Calculated properties

| crystal | symmetry | functional | result |
|---|---|---|---|
| CaFeRuAs2 | I-4m2 | r2SCAN | distance between the nearest iron and arsenic atoms 2.42 Å; distance between the nearest ruthenium and arsenic atoms 2.42 Å; distance between the nearest calcium and arsenic atoms 3.20 Å |
| Sr2PdAuIn4 | Amm2 | r2SCAN | distance between the nearest palladium and indium atoms 2.79 Å; distance between the nearest gold and indium atoms 2.84 Å; distance between the nearest strontium and palladium atoms 3.12 Å; distance between the nearest strontium and gold atoms 3.17 Å |
| BaPbIn2Br6 | R3 | r2SCAN+rVV10 | distance between the nearest lead and bromine atoms 2.99 Å; distance between the nearest indium and bromine atoms 3.05 Å; distance between the nearest barium and bromine atoms 3.20 Å |
| La3Si2 | Immm | r2SCAN | minimum Si–Si interatomic distance 2.47 Å; distance between the nearest lanthanum and silicon atoms 3.11 Å |
| Ba3MgIn3 | C2/m | r2SCAN | minimum In–In interatomic distance 2.91 Å; distance between the nearest magnesium and indium atoms 3.04 Å; distance between the nearest barium and magnesium atoms 3.60 Å; distance between the nearest barium and indium atoms 3.66 Å |
| CsVH2Br8 | P-1 | r2SCAN+rVV10 | distance between the nearest hydrogen and bromine atoms 1.46 Å; distance between the nearest vanadium and bromine atoms 2.41 Å; distance between the nearest cesium and bromine atoms 3.71 Å |
| Cs2KPa3S8 | Cm | r2SCAN+rVV10 | distance between the nearest protactinium and sulfur atoms 2.65 Å; distance between the nearest potassium and sulfur atoms 3.05 Å; distance between the nearest cesium and sulfur atoms 3.28 Å |
| Mn6VO12 | R-3 | r2SCAN+U | distance between the nearest vanadium and oxygen atoms 1.87 Å; distance between the nearest manganese and oxygen atoms 1.89 Å |